- Li3WO3F3 in I-4m2: r2SCAN+rVV10 D_calc 4.97 g/cm3, cohesive energy 5.21 eV/atom, N(EF) 0.023 per eV per atom
- Rb2KO(NO2) in I4cm, no. 108: r2SCAN+rVV10 D_calc 3.14 g/cm3, energy relative to competing phases 22 meV per atom, cohesive energy 3.37 eV/atom
- tarbuttite (zinc hydroxide phosphate): DFT-r2SCAN D_calc 4.15 g/cm3, energy relative to competing phases -17 meV per atom, cohesive energy 4.46 eV/atom; vs observed: density 4.12 g/cm³ (tarbuttite, measured specific gravity)
- YBeScO4 in Pnma, no. 62: DFT-r2SCAN D_calc 4.08 g/cm3, energy relative to competing phases 65 meV per atom, cohesive energy 6.88 eV/atom